First-principles data

According to r2SCAN+rVV10, Ce2PbAt2 (P-3m1, no. 164) has an average Bader volume of Ce of 24.6 Å³, an average Bader volume of Pb of 45.9 Å³ and an average Bader volume of At of 54.6 Å³.